Calculated properties

compound  symmetry  theory  result
monoclinic rubidium lead chloride (RbPb2Cl5)  P2_1/c, no. 14  B3LYP  unit cell volume (Z = 4) 1120 Å³
orthorhombic RuTiCN  Amm2, no. 38  r2SCAN+SOC  unit cell volume 158.1 Å³; number of atoms in the cell 16
orthorhombic hafnium molybdenum ruthenium silicide (Hf2MoRu3Si3)  Amm2, no. 38  rev-vdW-DF2  unit-cell volume (18 atoms) 271.3 Å³
orthorhombic RbPSSe2  Immm, no. 71  HSE06  unit cell volume 652.2 Å³; number of formula units Z 4